Computed values

crystal	symmetry	system	theory	computed band gap [eV]	lab value
Y2SbTe	No. 123	-	TM	0.00	-
C2ClNO	P-1	at 0.5 GPa	rev-vdW-DF2	3.01	-
Cu4Al2InBS8	No. 5	(001)-plane biaxial strain: +0.5%	PBEsol	1.30	-
K2Ca3I8	No. 12	-	HSE06	5.06	-
C8H6BrN3O2	P-1	-	r²SCAN0	4.73	-
C6H4KN3O3S	No. 19	-	r²SCAN+rVV10	3.54	-
AgBiO2	No. 194	-	HSE06	1.65	-
RbNa2ZrF8	P2/m	-	HSE06	4.53	-
TlPbSnBr6	No. 163	-	r²SCAN+rVV10	0.18	-
Pt4Pd3 (0 1 0) surface	No. 71	film thickness 9.8 Å	HSE06	0.00	-
CdInPSe	R3m	-	r2SCAN	0.94	-
KPb2Cl5	No. 14	-	B3LYP	4.79	band gap = 4.79 eV (monoclinic)
Ba3RhC3N3	P63/m	-	r2SCAN	0.56	-
La2GdScRuI5	P1	-	HSE06	0.37	-
BeZnSeTe	No. 156	1.5 GPa	DD-RSH-CAM	2.69	-
K3SbTe4	I-43m	-	HSE06	1.02	-
Y4Zn4AlPb	P4/m	-2.4% biaxial strain in the (100) plane	MVS	0.00	-
Ta2MoSe2S4	No. 156	-	HSE06	0.00	-
CuAlSTe	No. 25	-	HSE06	1.16	-
ordered Ga0.6Al0.4P0.2Sb0.8	No. 160	ε_[11-20] = -1.2%, uniaxial	PBEsol	0.00	-
Ti2Fe2Rh2SiAl	No. 115	lattice fixed to that of Ti2Fe2Rh2GaAl	r2SCAN	0.00	-
Mg2Ge0.114Si0.886	No. 225	chemically disordered alloy	HSE06	0.55	-
rock-salt CsF	No. 225	-	HSE06	7.38	band gap = 9.8 eV (single crystal, direct)
Ca3Au2Ge	No. 65	-	HSE06	0.00	-
ordered W0.5Mo0.5SiC2	No. 156	-	r²SCAN-L	0.00	-
C14H4S12	No. 2	(010)-plane biaxial strain: +1.2%	N12-SX	2.12	-
Mg4Cd11ZnTe16	I-42m	-	HSEsol	1.93	-
ordered Sn0.75Ge0.25O	No. 146	-	TASK	2.38	-
CuC4N6	No. 136	-	SCAN+rVV10	1.94	-
K2C2O4	No. 55	-	HSE06	4.43	-
KBaSb	No. 216	-	TASK	2.58	-
K2MnCl4F2	No. 12	-	r²SCAN+U	1.37	-